First-principles data

Calculations on electrons in In2Ge2O7 (Fd-3m) with r2SCAN with spin–orbit coupling yield a Seebeck coefficient at 300 K (doping 1e+18 per cm³) of -303 μV/K, a Seebeck coefficient at 300 K (doping 1e+19 per cm³) of -128 μV/K and a Seebeck coefficient at 300 K (doping 1e+20 per cm³) of -34 μV/K.
With HSE06 with spin–orbit coupling, we obtain for CB electrons in AsPO₅ (C2/c, No. 15) a Seebeck coefficient at 300 K (doping 1e+18 per cm³) of -458 μV/K, a Seebeck coefficient at 300 K (doping 1e+19 per cm³) of -264 μV/K, a Seebeck coefficient at 300 K (doping 1e+20 per cm³) of -101 μV/K and a Seebeck coefficient at 300 K (doping 1e+21 per cm³) of -28 μV/K.
With HSE06 with spin–orbit coupling, we obtain for electrons in Li(NH3)I (Cmc21) a Seebeck coefficient at 300 K (doping 1e+18 per cm³) of -371 μV/K, a Seebeck coefficient at 300 K (doping 1e+19 per cm³) of -183 μV/K and a Seebeck coefficient at 300 K (doping 1e+20 per cm³) of -55 μV/K.
With r2SCAN with spin–orbit coupling, we obtain for CB electrons in baddeleyite-type NbON (P2₁/c, No. 14) a Seebeck coefficient at 300 K (doping 1e+18 per cm³) of -534 μV/K, a Seebeck coefficient at 300 K (doping 1e+19 per cm³) of -339 μV/K, a Seebeck coefficient at 300 K (doping 1e+20 per cm³) of -172 μV/K and a Seebeck coefficient at 300 K (doping 1e+21 per cm³) of -106 μV/K.
With r2SCAN with spin–orbit coupling, we obtain for holes in the valence band of Ca₂AsI (R3̄m, No. 166) a Seebeck coefficient at 300 K (doping 1e+18 per cm³) of 488 μV/K, a Seebeck coefficient at 300 K (doping 1e+19 per cm³) of 296 μV/K, a Seebeck coefficient at 300 K (doping 1e+20 per cm³) of 143 μV/K and a Seebeck coefficient at 300 K (doping 1e+21 per cm³) of 82 μV/K.
Calculations on CB electrons in CdK₄As₂ (R3̄m, No. 166) with r2SCAN with spin–orbit coupling (remark: The undoped crystal's own electrons and holes change the coefficient by 10 μV/K or more up to 10¹⁸ per cm³ at 900 K, and the second set's often at heavier doping and lower temperature too. Those values hang on the gap, and on giving electrons and holes the same relaxation time. r2SCAN usually makes a gap too narrow. HSE06 gives these bands a gap of 1.28 eV) yield a Seebeck coefficient at 300 K (doping 1e+18 per cm³) of -324 μV/K, a Seebeck coefficient at 300 K (doping 1e+19 per cm³) of -145 μV/K and a Seebeck coefficient at 300 K (doping 1e+20 per cm³) of -40 μV/K.
With r2SCAN with spin–orbit coupling, we obtain for holes in the valence band of Tl₂Ba (P6₃/mmc, No. 194) (remark: The undoped crystal's own electrons and holes change the coefficient by 10 μV/K or more up to 10²⁰ per cm³ at 300 K, up to 10²⁰ at 600 K and up to 10²¹ at 900 K, and the second set's often at heavier doping and lower temperature too. Those values, of which some even have their sign reversed, hang on the overlap, and on giving electrons and holes the same relaxation time. r2SCAN can close a real gap. HSE06 gives these bands no gap) a Seebeck coefficient at 300 K (doping 1e+18 per cm³) of -7 μV/K, a Seebeck coefficient at 300 K (doping 1e+19 per cm³) of -5 μV/K and a Seebeck coefficient at 300 K (doping 1e+21 per cm³) of 11 μV/K.
Calculations on holes in Ag2CdGeTe2Se2 (Fmm2) with r2SCAN with spin–orbit coupling (remark: The undoped crystal's own electrons and holes change the coefficient by 10 μV/K or more up to 10¹⁹ per cm³ at 300 K, up to 10²⁰ at 600 K and up to 10²⁰ at 900 K, and the second set's often at heavier doping and lower temperature too. Those values, of which some even have their sign reversed, hang on the gap, and on giving electrons and holes the same relaxation time. r2SCAN usually makes a gap too narrow. HSE06 gives these bands a gap of 0.41 eV) yield a Seebeck coefficient at 300 K (doping 1e+18 per cm³) of 30 μV/K, a Seebeck coefficient at 300 K (doping 1e+19 per cm³) of 218 μV/K, a Seebeck coefficient at 300 K (doping 1e+20 per cm³) of 147 μV/K and a Seebeck coefficient at 300 K (doping 1e+21 per cm³) of 53 μV/K.
Calculations on holes in NaBa4Bi3O12 (Im-3m) with r2SCAN with spin–orbit coupling (remark: The undoped crystal's own electrons and holes change the coefficient by 10 μV/K or more up to 10¹⁸ per cm³ at 900 K, and the second set's often at heavier doping and lower temperature too. Those values hang on the gap, and on giving electrons and holes the same relaxation time. r2SCAN usually makes a gap too narrow. HSE06 gives these bands a gap of 2.13 eV) yield a Seebeck coefficient at 300 K (doping 1e+18 per cm³) of 738 μV/K, a Seebeck coefficient at 300 K (doping 1e+19 per cm³) of 540 μV/K, a Seebeck coefficient at 300 K (doping 1e+20 per cm³) of 344 μV/K and a Seebeck coefficient at 300 K (doping 1e+21 per cm³) of 158 μV/K.
Calculations on CB electrons in PtLi₂O₃ (C2/m, No. 12) with r2SCAN with spin–orbit coupling yield a Seebeck coefficient at 300 K (doping 1e+18 per cm³) of -603 μV/K, a Seebeck coefficient at 300 K (doping 1e+19 per cm³) of -406 μV/K, a Seebeck coefficient at 300 K (doping 1e+20 per cm³) of -215 μV/K and a Seebeck coefficient at 300 K (doping 1e+21 per cm³) of -78 μV/K.
Calculations on CB electrons in MoSi2-type Al₂Os with HSE06 with spin–orbit coupling yield a Seebeck coefficient at 300 K (doping 1e+18 per cm³) of -566 μV/K, a Seebeck coefficient at 300 K (doping 1e+19 per cm³) of -370 μV/K, a Seebeck coefficient at 300 K (doping 1e+20 per cm³) of -189 μV/K and a Seebeck coefficient at 300 K (doping 1e+21 per cm³) of -85 μV/K.
With r2SCAN with spin–orbit coupling, we obtain for holes in Ge(SO4)2 (C2/c) (remark: The holes are so heavy that they may hop rather than move in bands, which the calculation assumes) a Seebeck coefficient at 300 K (doping 1e+18 per cm³) of 806 μV/K, a Seebeck coefficient at 300 K (doping 1e+19 per cm³) of 607 μV/K, a Seebeck coefficient at 300 K (doping 1e+20 per cm³) of 409 μV/K and a Seebeck coefficient at 300 K (doping 1e+21 per cm³) of 211 μV/K.